{"compound": "TaFeSr2O6", "space_group": "P2_1/c", "method": "r2SCAN+U", "largest spin moment within a sphere [μB]": 4.03, "best other order less best altermagnet [meV per magnetic atom]": -17}
{"compound": "ordered Hg0.5Cd0.5Se", "space_group": "Cm", "method": "r2SCAN+rVV10", "spontaneous polarisation [μC/cm²]": 48.8, "switching barrier upper bound [meV/atom]": 89.5, "polar well depth upper bound [meV/atom]": 80.5, "ideal switching field upper bound [MV/cm]": 31.8, "non-polar reference's energy above the crystal [meV/atom]": 80.5}
{"compound": "PdRuTi4", "space_group": "P4/mmm", "system": "-3% (001) biaxial strain, out-of-plane dimension fixed", "method": "PET-MAD-S 1.6 (machine-learned potential)", "remark": "without LO-TO splitting", "highest zone-center phonon frequency [cm-1]": 338}
{"compound": "SrB4S7", "space_group": "Pmn2_1", "method": "r2SCAN", "bulk modulus [GPa]": 71}
{"compound": "Au5Zn3", "space_group": "Cmmm", "method": "r2SCAN", "interband ε2 (0.5 eV)": 96, "interband ε2 (0.75 eV)": 44, "interband ε2 (1 eV)": 23, "interband ε2 (1.25 eV)": 15, "interband ε2 (1.5 eV)": 14, "interband ε2 (2 eV)": 9.4}
{"compound": "Co3MoTi4", "space_group": "P4/mmm", "method": "r2SCAN", "remark": "the magnetic order is undecided", "net magnetic moment [μB/atom]": 0.26}
{"compound": "hexacyanocobaltic acid", "space_group": "P-31m", "method": "r2SCAN", "formation energy [eV/atom]": 0.29}
{"compound": "zeta′-GaAg2 (10-10)", "method": "r2SCAN", "work function [eV]": 4.45}